At the DFT (r2SCAN) level, LuScGe₂O₇ in C2 shows a mean distance from the Lu site to its 6 nearest neighbours of 2.247 Å.